γ-tellurium dioxide by r²SCAN -> volume of the conventional unit cell 190.1 Å³, number of atoms in the cell 12
tetragonal AuPd$_2$Sc$_3$ (space group P4/mmm, tetragonal) by MACE-MPA-0 (machine-learned potential) -> volume of the conventional unit cell 112.3 Å³, number of atoms in the cell 6, volume per atom 18.72 Å³
rock-salt chromium monocarbide by MACE-MPA-0 (machine-learned potential) -> volume of the conventional unit cell 64.84 Å³, number of atoms in the cell 8, volume per atom 8.105 Å³
cubic Ag$_2$YLa (space group Fm$\bar{3}$m, cubic) by r²SCAN -> volume of the conventional unit cell (16 atoms) 414.9 Å³, volume per atom 25.93 Å³
tetragonal SRO (space group I4/mcm, tetragonal) by GGA-PBEsol -> volume of the conventional unit cell (Z = 4) 237.8 Å³
monoclinic Al$_2$BaGe$_2$O$_8$ (space group P2$_1$/c, monoclinic) by r²SCAN -> volume of the conventional unit cell (52 atoms) 794.6 Å³, volume per atom 15.28 Å³
monoclinic LaBrCl$_2$ (space group Pm, monoclinic) by GGA-PBEsol -> volume of the conventional unit cell 217.6 Å³, number of atoms in the cell 8, volume per atom 27.20 Å³
Hf2TiO5 (space group Cmcm) by r2SCAN+U -> volume of the conventional unit cell 439.4 Å³, number of atoms in the cell 32
NiCuGa (space group Amm2) by HSE -> volume of the conventional unit cell (Z = 4) 171.3 Å³
rhombohedral FeLa$_2$NaO$_6$ (space group R$\bar{3}$, rhombohedral) by r2SCANh -> volume of the conventional unit cell (hexagonal axes) 365.0 Å³, number of formula units Z 3, volume per atom 12.17 Å³
tetragonal ordered Mg$_{0.5}$Zn$_{0.5}$Sb (space group P4$_2$/mmc, tetragonal) by r2SCAN+rVV10 -> volume of the conventional unit cell (8 atoms) 256.6 Å³
trigonal Pd$_4$Sc$_3$Mg$_2$ (space group P$\bar{3}$m1, trigonal) by r2SCAN+SOC -> volume of the conventional unit cell 159.5 Å³, number of atoms in the cell 9
MnC2N2SeS (space group Cm) by LDA (remark: not the ground state) -> volume of the conventional unit cell 240.7 Å³, number of atoms in the cell 14
monoclinic Al$_4$GaInN$_6$ (space group Cm, monoclinic) by PBE+D3 -> volume of the conventional unit cell 276.4 Å³, number of atoms in the cell 24
WSeTe (space group Pnma) by PET-OMAD-S+D3(BJ) (machine-learned potential) -> volume of the conventional unit cell (12 atoms) 254.0 Å³
HfSiC2 (space group R3m) by SevenNet-l3i5 (machine-learned potential) -> volume of the conventional unit cell (hexagonal axes, Z = 3) 162.9 Å³, volume per atom 13.58 Å³